First-principles data

[rev-vdW-DF2] BiTlPt2 in P-6m2: conventional cell volume (Z = 1) = 89.76 Å³, volume per atom = 22.44 Å³
[SevenNet-l3i5 (machine-learned potential)] Pd2CaSi2 in I4/mmm: cell volume V (10 atoms) = 177.4 Å³
[r2SCAN] Cr3Co4 in I4/mmm: unit-cell volume = 158.4 Å³, number of atoms in the cell = 14
[SevenNet-l3i5 (machine-learned potential)] Rb2TeO3 in C2/m: cell volume (Z = 4) = 596.4 Å³, volume per atom = 24.85 Å³
[LDA] TaAu3S3Te in R3m: cell volume (hexagonal axes, 24 atoms) = 606.8 Å³
[r2SCAN] trirutile Ta2ZnO6: unit cell volume (Z = 2) = 207.4 Å³
[PET-OMAD-S (machine-learned potential)] hcp Y: conventional cell volume (2 atoms) = 62.65 Å³, volume per atom = 31.33 Å³
[r2SCAN] TlO3Cl in R3m: conventional cell volume (hexagonal axes) = 253.4 Å³, number of atoms in the cell = 15, volume per atom = 16.89 Å³
[r²SCAN+rVV10] GaBiNa2Br6 in R3: volume of the conventional unit cell (hexagonal axes, 30 atoms) = 950.4 Å³
[PBEsol] NiGe2 in C2/m: unit cell volume (Z = 4) = 177.8 Å³, volume per atom = 14.81 Å³
[r2SCAN] VNbRb2O6 in Pmc21: unit cell volume (20 atoms) = 358.8 Å³, volume per atom = 17.94 Å³
[PET-OMat-S (machine-learned potential)] ZrSe2 in Fm-3m: conventional cell volume = 288.2 Å³, number of atoms in the cell = 12, volume per atom = 24.01 Å³
[PW91] NbNaO2 in P63/mmc: unit cell volume (Z = 2) = 89.85 Å³
[r2SCAN] YAsTe in Pnma: unit-cell volume = 308.0 Å³, number of formula units Z = 4
[Stillinger-Weber (force field)] Cd4ZnSTe4 in C2: volume of the unit cell (20 atoms) = 617.3 Å³, volume per atom = 30.87 Å³
[r²SCAN+rVV10] AuYCl6 in C2: cell volume (16 atoms) = 451.8 Å³
[PBEsol] rock-salt InP in Fm-3m: volume of the unit cell = 162.0 Å³, number of formula units Z = 4
[PBE+D3] AlGa4N5 in I-4: cell volume V = 229.2 Å³, number of formula units Z = 2
[PET-OMat-S (machine-learned potential)] VFeP in F-43m: conventional cell volume = 151.5 Å³, number of formula units Z = 4
[r2SCAN] NbBiO4 in Cc: volume of the conventional unit cell = 338.4 Å³, number of atoms in the cell = 24, volume per atom = 14.10 Å³
[r2SCAN] FeThC2 in Amm2: cell volume (8 atoms) = 107.0 Å³
[LDA] MgZrRhIn in F-43m: conventional cell volume (16 atoms) = 284.3 Å³
[r2SCAN] Rb2GaO2F in Pna21: unit cell volume (Z = 4) = 472.3 Å³
[r²SCAN+rVV10] C10H8CdCl2N2 in Pban: cell volume (46 atoms) = 523.9 Å³, volume per atom = 11.39 Å³
[r2SCAN] Sn2PbCa6 in P-3m1: volume of the conventional unit cell = 323.9 Å³, number of atoms in the cell = 9
[r2SCAN] Ba3TiO5 in R3c: unit-cell volume (hexagonal axes, 54 atoms) = 997.4 Å³
[r2SCAN] TlMg5Sc6 in Cmmm: cell volume = 552.2 Å³, number of formula units Z = 2
[N12] Al3AgFe2 in P4/mmm: unit cell volume (Z = 1) = 78.13 Å³, volume per atom = 13.02 Å³
[SevenNet-l3i5 (machine-learned potential)] Ga3InN2As2 in Pm: volume of the conventional unit cell = 147.7 Å³, number of formula units Z = 1
[r2SCAN] Sr16Al24O48Se3Br in F-43m: unit cell volume (368 atoms) = 6514 Å³
[PBE] cubic Rb2Se: unit cell volume = 535.5 Å³, number of atoms in the cell = 12
[PBEsol] Cu2ScN2I in P-6m2: volume of the unit cell (6 atoms) = 84.59 Å³